First-principles data

When CuPt-ordered InGaSb2 is calculated with DFT (PBE), the cell volume V (hexagonal axes) is 398.4 Å³, the number of formula units Z is 3 and the volume per atom is 33.20 Å³.
We ran WC on LiSbS2 in C2/c and found that its unit cell volume (16 atoms) is 317.5 Å³.
When Ba3HgTa2O9 in P-3m1 is calculated with DFT (r2SCAN), the unit-cell volume is 223.0 Å³ and the number of atoms in the cell is 15.
We ran hybrid DFT (HSE06) on Pb4CdSnTe6 in P-3m1 and found that its unit-cell volume (Z = 1) is 395.9 Å³ and its volume per atom is 32.99 Å³.